First-principles data

* VInSe3 (space group P2_1/m): r2SCAN electric field gradient Vzz at In -13.7 ×10²¹ V/m², asymmetry parameter of the electric field gradient at In 0.12, unsigned quadrupole coupling constant (QCC) of In 256 MHz, highest-frequency In NQR line 42.7 MHz, electric field gradient Vzz at V 4.34 ×10²¹ V/m², asymmetry parameter of the electric field gradient at V 0.14
* trifluorophenylboronic acid (space group P2_1/c): r²SCAN+rVV10 electric field gradient Vzz at B 2.90 ×10²¹ V/m², asymmetry parameter of the electric field gradient at B 0.27, unsigned quadrupole coupling constant (QCC) of B 2.84 MHz, highest-frequency B NQR line 1.44 MHz
* FrCoVF6 (space group C2/m): r²SCAN+U electric field gradient Vzz at Fr -2.03 ×10²¹ V/m², asymmetry parameter of the electric field gradient at Fr 0.51, electric field gradient Vzz at Co 8.97 ×10²¹ V/m², asymmetry parameter of the electric field gradient at Co 0.55, unsigned quadrupole coupling constant (QCC) of Co 91.1 MHz, highest-frequency Co NQR line 18.9 MHz
* silver vanadium phosphorus oxide (space group C2/m): r2SCAN electric field gradient Vzz at P -1.14 ×10²¹ V/m², asymmetry parameter of the electric field gradient at P 0.64
* Pt6TiSb (space group P4/mmm): r2SCAN electric field gradient Vzz at Ti -0.44 ×10²¹ V/m², asymmetry parameter of the electric field gradient at Ti 0.00, unsigned quadrupole coupling constant (QCC) of Ti 2.65 MHz, highest-frequency Ti NQR line 0.567 MHz, electric field gradient Vzz at Sb 2.95 ×10²¹ V/m², asymmetry parameter of the electric field gradient at Sb 0.00
* Ho2CeCs2S6 (space group C2/m): r²SCAN+rVV10 electric field gradient Vzz at Cs -13.5 ×10²¹ V/m², asymmetry parameter of the electric field gradient at Cs 0.02, unsigned quadrupole coupling constant (QCC) of Cs 1.12 MHz, highest-frequency Cs NQR line 0.239 MHz, electric field gradient Vzz at Ce 7.57 ×10²¹ V/m², asymmetry parameter of the electric field gradient at Ce 0.02
* Sn4CuIrLa2 (space group Amm2): r2SCAN electric field gradient Vzz at Cu -0.56 ×10²¹ V/m², unsigned quadrupole coupling constant (QCC) of Cu 2.98 MHz, highest-frequency Cu NQR line 1.57 MHz
* ZnCoLa2N (space group P4/mmm): r2SCAN electric field gradient Vzz at La -24.5 ×10²¹ V/m², asymmetry parameter of the electric field gradient at La 0.04, unsigned quadrupole coupling constant (QCC) of La 122 MHz, highest-frequency La NQR line 26.2 MHz, electric field gradient Vzz at Co -8.29 ×10²¹ V/m², asymmetry parameter of the electric field gradient at Co 0.00
* Cd(IO3)F (space group P212121): r2SCAN electric field gradient Vzz at Cd -2.37 ×10²¹ V/m², asymmetry parameter of the electric field gradient at Cd 0.22, electric field gradient Vzz at I -56.3 ×10²¹ V/m², asymmetry parameter of the electric field gradient at I 0.06, unsigned quadrupole coupling constant (QCC) of I 937 MHz, highest-frequency I NQR line 281 MHz
* Y2InNpO8 (space group Cmmm): r2SCAN electric field gradient Vzz at Np 33.1 ×10²¹ V/m², asymmetry parameter of the electric field gradient at Np 0.86
* Bi2PrK3Se6 (space group C2/m): r²SCAN+rVV10 electric field gradient Vzz at Bi -2.26 ×10²¹ V/m², asymmetry parameter of the electric field gradient at Bi 0.00, unsigned quadrupole coupling constant (QCC) of Bi 23.0 MHz, highest-frequency Bi NQR line 3.84 MHz
* Te3Se (space group Cmmm): r²SCAN+rVV10 electric field gradient Vzz at Se 2.96 ×10²¹ V/m², asymmetry parameter of the electric field gradient at Se 0.61
* Cu2Ni2Ti (space group Immm): r2SCAN electric field gradient Vzz at Ti -1.56 ×10²¹ V/m², asymmetry parameter of the electric field gradient at Ti 0.72, unsigned quadrupole coupling constant (QCC) of Ti 9.32 MHz, highest-frequency Ti NQR line 1.89 MHz, electric field gradient Vzz at Ni -5.16 ×10²¹ V/m², asymmetry parameter of the electric field gradient at Ni 0.07
* SnIn2Tl2Cl6 (space group C2/m): r²SCAN+rVV10 electric field gradient Vzz at Sn 1.31 ×10²¹ V/m², asymmetry parameter of the electric field gradient at Sn 0.38
* Ba2MnTeSe2 (space group Pnma): r²SCAN+rVV10 electric field gradient Vzz at Mn -1.85 ×10²¹ V/m², asymmetry parameter of the electric field gradient at Mn 0.18, unsigned quadrupole coupling constant (QCC) of Mn 14.8 MHz, highest-frequency Mn NQR line 4.40 MHz, electric field gradient Vzz at Te -12.9 ×10²¹ V/m², asymmetry parameter of the electric field gradient at Te 0.71
* CrRb2I6 (space group Fm-3m): r²SCAN+U+rVV10 electric field gradient Vzz at Rb 0.00 ×10²¹ V/m², electric field gradient Vzz at Cr 0.00 ×10²¹ V/m², electric field gradient Vzz at I 21.8 ×10²¹ V/m², asymmetry parameter of the electric field gradient at I 0.00, unsigned quadrupole coupling constant (QCC) of I 363 MHz, highest-frequency I NQR line 109 MHz
* In2Ni8As (space group P4/mmm): r2SCAN electric field gradient Vzz at In -1.06 ×10²¹ V/m², asymmetry parameter of the electric field gradient at In 0.00, unsigned quadrupole coupling constant (QCC) of In 19.7 MHz, highest-frequency In NQR line 3.28 MHz, electric field gradient Vzz at As 3.50 ×10²¹ V/m², asymmetry parameter of the electric field gradient at As 0.00
* Ga2AgRbBr8 (space group P-3): r²SCAN+rVV10 electric field gradient Vzz at Ga -0.34 ×10²¹ V/m², asymmetry parameter of the electric field gradient at Ga 0.00, unsigned quadrupole coupling constant (QCC) of Ga 1.40 MHz, highest-frequency Ga NQR line 0.700 MHz
* InAcNa2S4 (space group Imma): r2SCAN electric field gradient Vzz at In 3.97 ×10²¹ V/m², asymmetry parameter of the electric field gradient at In 0.54, unsigned quadrupole coupling constant (QCC) of In 74.2 MHz, highest-frequency In NQR line 12.1 MHz, electric field gradient Vzz at Ac -16.4 ×10²¹ V/m², asymmetry parameter of the electric field gradient at Ac 0.60
* ordered In2.5Ga0.5Bi (space group Pbam): r²SCAN+rVV10 electric field gradient Vzz at Ga -2.06 ×10²¹ V/m², asymmetry parameter of the electric field gradient at Ga 0.76, unsigned quadrupole coupling constant (QCC) of Ga 8.50 MHz, highest-frequency Ga NQR line 4.65 MHz, electric field gradient Vzz at Bi 13.5 ×10²¹ V/m², asymmetry parameter of the electric field gradient at Bi 0.55
* ZnCaAs2 (space group P4/nmm): r2SCAN electric field gradient Vzz at Ca 0.03 ×10²¹ V/m², electric field gradient Vzz at Zn -1.02 ×10²¹ V/m², asymmetry parameter of the electric field gradient at Zn 0.00, unsigned quadrupole coupling constant (QCC) of Zn 3.00 MHz, highest-frequency Zn NQR line 0.901 MHz
* Ga2Sc2Te (space group R-3m): r2SCAN electric field gradient Vzz at Sc 0.49 ×10²¹ V/m², asymmetry parameter of the electric field gradient at Sc 0.00, unsigned quadrupole coupling constant (QCC) of Sc 2.61 MHz, highest-frequency Sc NQR line 0.559 MHz, electric field gradient Vzz at Ga 0.69 ×10²¹ V/m², asymmetry parameter of the electric field gradient at Ga 0.00
* CdBaO2 (space group Pnma): r2SCAN electric field gradient Vzz at Ba 6.45 ×10²¹ V/m², asymmetry parameter of the electric field gradient at Ba 0.09, unsigned quadrupole coupling constant (QCC) of Ba 36.8 MHz, highest-frequency Ba NQR line 18.4 MHz, electric field gradient Vzz at Cd -4.05 ×10²¹ V/m², asymmetry parameter of the electric field gradient at Cd 0.09
* Pt3Zr2Si4 (space group Cmce): r2SCAN electric field gradient Vzz at Zr -7.73 ×10²¹ V/m², asymmetry parameter of the electric field gradient at Zr 0.61, unsigned quadrupole coupling constant (QCC) of Zr 32.9 MHz, highest-frequency Zr NQR line 9.28 MHz
* FrBrCl (space group I4/mmm): r²SCAN+rVV10 electric field gradient Vzz at Fr 6.50 ×10²¹ V/m², asymmetry parameter of the electric field gradient at Fr 0.01, electric field gradient Vzz at Br 87.1 ×10²¹ V/m², asymmetry parameter of the electric field gradient at Br 0.00, unsigned quadrupole coupling constant (QCC) of Br 650 MHz, highest-frequency Br NQR line 325 MHz
* AuFeSb6 (space group C2/m): r²SCAN+rVV10 electric field gradient Vzz at Fe -1.36 ×10²¹ V/m², asymmetry parameter of the electric field gradient at Fe 0.96
* Ag7O8(NO3) (space group Fmm2): r2SCAN electric field gradient Vzz at N -0.99 ×10²¹ V/m², asymmetry parameter of the electric field gradient at N 0.11, unsigned quadrupole coupling constant (QCC) of N 0.491 MHz, highest-frequency N NQR line 0.382 MHz
* Al3PdMg (space group Pnma): r2SCAN electric field gradient Vzz at Mg 1.22 ×10²¹ V/m², asymmetry parameter of the electric field gradient at Mg 0.12, unsigned quadrupole coupling constant (QCC) of Mg 5.85 MHz, highest-frequency Mg NQR line 1.75 MHz, electric field gradient Vzz at Pd -3.81 ×10²¹ V/m², asymmetry parameter of the electric field gradient at Pd 0.90
* NiZnMgF6 (space group P-31c): r²SCAN+U electric field gradient Vzz at Mg 0.38 ×10²¹ V/m², asymmetry parameter of the electric field gradient at Mg 0.00, unsigned quadrupole coupling constant (QCC) of Mg 1.84 MHz, highest-frequency Mg NQR line 0.553 MHz, electric field gradient Vzz at Zn 1.49 ×10²¹ V/m², asymmetry parameter of the electric field gradient at Zn 0.00
* SnZr2 (space group P4/nmm): r2SCAN electric field gradient Vzz at Sn -3.63 ×10²¹ V/m², asymmetry parameter of the electric field gradient at Sn 0.19
* NaPuF4 (space group P4/mmm): r²SCAN+U electric field gradient Vzz at Na -0.17 ×10²¹ V/m², asymmetry parameter of the electric field gradient at Na 0.96, unsigned quadrupole coupling constant (QCC) of Na 0.428 MHz, highest-frequency Na NQR line 0.245 MHz, electric field gradient Vzz at F 2.30 ×10²¹ V/m², asymmetry parameter of the electric field gradient at F 0.76
* Al5Au7Y (space group Imm2): r2SCAN electric field gradient Vzz at Y 4.58 ×10²¹ V/m², asymmetry parameter of the electric field gradient at Y 0.37